First-principles data

Q: What does TPSS give for CoPd in No. 187?
A: The volume of the unit cell (Z = 1) is 26.05 Å³ and the volume per atom is 13.03 Å³.

Q: What does MS1 give for CuHg2GaS4 in I-42m?
A: The volume of the unit cell is 356.1 Å³ and the number of atoms in the cell is 16.

Task: estimate the AM05 result for NiAu in No. 166.
Answer: volume of the unit cell (hexagonal axes) 83.27 Å³ and number of formula units Z 3

Task: estimate the r2SCAN+rVV10 result for Sr₂CdIn₃ in No. 8.
Answer: volume of the unit cell 347.4 Å³ and number of atoms in the cell 12

Task: estimate the r²SCAN result for In₂Si₂O₇ in No. 12.
Answer: volume of the unit cell (22 atoms) 263.8 Å³

Task: estimate the r²SCAN result for ScNiP in No. 194.
Answer: volume of the unit cell 88.38 Å³, number of formula units Z 2 and volume per atom 14.73 Å³

Task: estimate the PET-OMat-S (machine-learned potential) result for VFeNi₂ in No. 123.
Answer: volume of the unit cell 45.27 Å³ and number of formula units Z 1

Q: What does rev-vdW-DF2 give for Ca₃SO₆ in No. 11?
A: The volume of the unit cell (20 atoms) is 269.8 Å³ and the volume per atom is 13.49 Å³.

Task: estimate the r²SCAN result for Nb₇SbSi₈O₃₂ in No. 121.
Answer: volume of the unit cell 1039 Å³, number of atoms in the cell 96 and volume per atom 10.82 Å³

Task: estimate the r2SCAN+rVV10 result for Cs5At4Cl in P4/mmm.
Answer: volume of the unit cell 467.1 Å³ and number of formula units Z 1

Q: What does PBEsol give for rock-salt ZrN in No. 225?
A: The volume of the unit cell (Z = 4) is 95.54 Å³ and the volume per atom is 11.94 Å³.

Q: What does r2SCAN+SOC give for Pt₂CuAu in No. 139?
A: The volume of the unit cell (8 atoms) is 119.7 Å³.